At the r2SCAN level, the Y-Co-Rh-Ga compound Y$_{2}$CoRhGa$_{4}$ in #38 shows a N(E$_{F}$) of 0.64 per eV per atom. According to r2SCAN, tetragonal PbTiO3 in P4mm has a wavenumber of the most intense infrared band of 249 cm⁻¹, a maximum IR mode intensity of 3526 km/mol, a total infrared intensity of 7324 km/mol and a maximum polar LO phonon wavenumber of 860 cm⁻¹. According to r2SCAN, sodium yttrium plutonium oxide (Na$_{2}$YPuO$_{4}$) in #10 has a size of the spin moment per plutonium atom with spin-orbit interaction included of 4.18 μB. According to r²SCAN+rVV10, C$_{26}$H$_{46}$O$_{4}$ in #2 has an electron effective mass at 22° from the normal to the bc plane of 1.8 m_e and an electron effective mass along an axis tilted 13 degrees from [1−10] of 3.3 m_e. According to r2SCAN, Li$_{3}$In(PO$_{4}$)$_{2}$ in #12 has an electron effective mass for density of states calculations of 0.62 m_e, a conduction band effective density of states N$_{c}$ at 300 K of 1.2e+19 per cm³, an energy difference between the first and second conduction bands of 3.38 eV, a valence-band hole effective mass of 2.3 m_e, a hole density-of-states effective mass of 2.5 m_e and an effective density of states at the valence band edge at 300 K of 1e+20 per cm³. At the r²SCAN+rVV10 level, SrSAt in #12 shows a heat of formation of -1.64 eV per atom. At the r²SCAN+rVV10 level, a-La$_{0.57}$Ta$_{0.37}$Ba$_{0.06}$O$_{1.84}$ (remark: a learned potential made the glass; this method failed its lab check; its conductivities tend to be low) shows a thermal conductivity (Allen-Feldman, 100 K) of 0.379 W m-1 K-1, a thermal conductivity (Allen-Feldman, 150 K) of 0.495 W m-1 K-1, a thermal conductivity (Allen-Feldman, 200 K) of 0.577 W m-1 K-1, a thermal conductivity (Allen-Feldman, 250 K) of 0.634 W m-1 K-1, a thermal conductivity (Allen-Feldman, 400 K) of 0.723 W m-1 K-1 and a thermal conductivity (Allen-Feldman, 500 K) of 0.749 W m-1 K-1. According to r2SCAN, rubidium americium oxide (Rb$_{2}$AmO$_{4}$) in #139 has a basal-plane hole effective mass of 3.1 m_e. According to r²SCAN+rVV10, Ba2Sr4PbBiON in Pmmm has a modulus of elasticity in shear of 35 GPa and a modulus of elasticity of 83 GPa. At the a photodiode's simulation (drift-diffusion, with HSE06's gap and AMSET on r²SCAN's bands) level, delta-SrSiO$_{3}$ (remark: for evenly absorbed light, since the calculation absorbs none) shows a photodetector bandwidth of 0.07 GHz and a J$_{sat}$ of 12.5 A/cm². At the r²SCAN+U level, lanthanum nickel cobalt oxide (La$_{2}$NiCoO$_{6}$) in #14 shows a μ$_{0M}$ of 0.30 T. According to PBEsol, niobium tungsten titanium carbide (Nb$_{3}$WTi$_{2}$C$_{6}$) in #164 has a heat of formation of -0.63 eV per atom. According to PBEsol, calcium ruthenium nickel oxide (CaRuNiO$_{6}$) in #149 (at the lattice parameters of BaRuNiO$_{6}$) has a lowest optical phonon frequency at Γ (imaginary shown as negative) of 34.11 cm⁻¹. At the r²SCAN+U level, Pb2Bi2NiTi3O12 in P1 shows an AFM–PM transition temperature T$_{N}$ of 1.0 K, a T$_{ord}$ (mean field) of 6.4 K, an asymptotic Curie temperature of -6.4 K, a width of the magnon spectrum of 1.7 meV and a speed of the fastest magnons of 1.5 km/s. At the r2SCAN level, the Nb-V-Mo compound Nb$_{3}$V$_{8}$Mo in #156 shows a volume of 14.8 Å³ per atom. At the PBEsol level, Li2TaNbO6 in Amm2 shows a lowest optical phonon frequency at Γ (imaginary shown as negative) of 66.32 cm⁻¹, a direction-averaged optical dielectric constant of 3.342, an orientation-averaged phonon thermal conductivity at 300 K of 4.571 W m-1 K-1, a mean phonon thermal conductivity κ$_{ph}$ at 300 K, excluding phonon-isotope scattering of 4.612 W m-1 K-1 and a long-wavelength refractive index n$_{∞}$ averaged over polarisation directions of 1.828. At the HSE06 + SOC level, electrons in KCuHfS3 in Cmcm shows a thermoelectric power at 600 K and a carrier density of 1e+18 cm⁻³ of -666 uV/K, a thermoelectric power at 600 K and a carrier density of 1e+19 cm⁻³ of -468 uV/K, a thermoelectric power at 600 K and a carrier density of 1e+20 cm⁻³ of -274 uV/K and a thermoelectric power at 600 K and a carrier density of 1e+21 cm⁻³ of -94 uV/K. At the r2SCAN level, Zr2Ni2Ga in Immm shows a number of 4d electrons per zirconium atom in filled states of 3.1, an E$_{F}$-referenced center of mass of the occupied Zr 4d partial DOS of -2.12 eV, a number of 3d electrons per nickel atom in filled states of 8.8, an E$_{F}$-referenced center of mass of the occupied Ni 3d partial DOS of -2.41 eV, a number of 4s electrons per gallium atom in filled states of 1.2 and an E$_{F}$-referenced center of mass of the occupied Ga 4s partial DOS of -7.25 eV. According to r2SCAN, SbP2O7 in P21/c has an electron effective mass of 2.20 m_e. At the r²SCAN with HSE06 band edges level, antisite yttrium on the copper sublattice in YCuOSe in #129 shows a (+1/+2) charge transition level above the VBM of 1.34 eV, a (+1/+2) charge transition level below the CBM of 1.09 eV, a (0/+1) charge transition level above the VBM of 1.59 eV, a (0/+1) charge transition level below the CBM of 0.84 eV, a (-1/0) charge transition level above the VBM of 2.02 eV and a (-1/0) charge transition level below the CBM of 0.41 eV. At the r2SCAN level, SrLaAu4 in Immm shows an ε$_{2}$^inter(3 eV) of 5.2 and an ε$_{2}$^inter(5 eV) of 5.1. At the r²SCAN+U+rVV10 level, NiS$_{2}$O$_{6}$F$_{2}$ in #147 shows a modulus of elasticity in shear of 21.7 GPa, a modulus of elasticity of 50.8 GPa, a Poisson's ratio (μ) of 0.17, a theoretical density of 3.08 g/cc, an inverse volume compressibility of 24.7 GPa and a Ranganathan–Ostoja-Starzewski anisotropy index of 1.3. At the r2SCAN level, Sc$_{4}$PTe$_{2}$S in #10 shows a N(E$_{F}$) of 0.45 per eV per atom. At the r²SCAN+U level, rubidium yttrium neptunium oxide (Rb$_{2}$YNp$_{3}$O$_{12}$) in #2 shows a rubidium electric field gradient (V$_{zz}$) of 0.38 ×10²¹ V/m², an EFG asymmetry parameter η at the Rb site of 0.65, a Rb NQCC (absolute value) of 1.24 MHz, a highest ν$_{NQR}$(Rb) of 0.661 MHz, an yttrium electric field gradient (V$_{zz}$) of -4.31 ×10²¹ V/m² and an EFG asymmetry parameter η at the Y site of 0.56. At the r2SCAN level, the Cr-Mn compound CrMn$_{3}$ in #115 shows a number of 3d electrons per chromium atom in filled states of 5.1, an E$_{F}$-referenced center of mass of the occupied Cr 3d partial DOS of -2.30 eV, a number of 3d electrons per manganese atom in filled states of 5.6 and an E$_{F}$-referenced center of mass of the occupied Mn 3d partial DOS of -2.99 eV. At the PBEsol level, rubidium vanadium chloride (RbVCl$_{6}$) in #216 (remark: doubtful) shows a low-frequency dielectric constant of 8.0. According to r²SCAN + SOC, electrons in KPF6 in R-3 has a thermoelectric power at 600 K and a carrier density of 1e+18 cm⁻³ of -519 uV/K, a thermoelectric power at 600 K and a carrier density of 1e+19 cm⁻³ of -323 uV/K and a thermoelectric power at 600 K and a carrier density of 1e+20 cm⁻³ of -143 uV/K. At the SOGGA level, francium manganese antimonide (FrMnSb) in #129 shows a hole effective mass (harmonic mean over directions) of 0.750 m_e, a maximum site-projected spin moment of 3.746 μB, a magnetocrystalline anisotropy K per atom (K > 0 for an easy axis) of 0.221 meV atom⁻¹, a magnetocrystalline anisotropy energy density (positive for an easy axis) of 1.094 MJ/m³ and an orbital moment m$_{orb}$ of the most strongly magnetic element of 0.045 μB. According to mBJ, BeMg3Te4 in Cm (-1.5% uniaxial strain along [010]) has a computed minimum direct band gap of 3.151 eV. According to r2SCAN, KLiSiAs$_{2}$ in #12 has an As 4p-band center vs. VBM (occupied states) of -2.78 eV. According to r²SCAN+rVV10, CaBiS$_{2}$F in #129 has an average net Bader charge per Ca atom of 1.64 e, an average net Bader charge per Bi atom of 1.33 e, an average net Bader charge per S atom of -1.06 e and an average net Bader charge per F atom of -0.85 e. According to r2SCAN, MgZnCdBeSe4 in I-4 has a hole effective mass (harmonic mean over directions) of 0.514 m_e.